[r2SCAN+rVV10] C₂₀H₁₈N₂O₆ [#2]: elastic constant (C11) = 22.9 GPa, elastic constant (C12) = 7.6 GPa, elastic constant (C13) = 6.9 GPa, elastic constant (C22) = 19.8 GPa, elastic constant (C23) = 17.4 GPa, elastic constant (C33) = 33.2 GPa
[r²SCAN] LiZnF₃ [#161]: formation energy = -2.82 eV/atom
[HSE] C₁₆H₂₀Cl₂FeMnN₆O₂ [#2], (01-2) face, HN termination above a half-occupied layer of H, CH and C₃H, from the bulk band edges: surface ionization energy = 6.60 eV
[r²SCAN] BaSn₂Te₃ [#15]: mean electron effective mass = 0.40 m_e